[r²SCAN] NbZnGaAl (Pmmm): volume of the conventional unit cell = 60.96 Å³, number of atoms in the cell = 4, volume per atom = 15.24 Å³
[r²SCAN] Rb3AgPu2O9 (P-3m1): volume of the conventional unit cell = 238.5 Å³, number of formula units Z = 1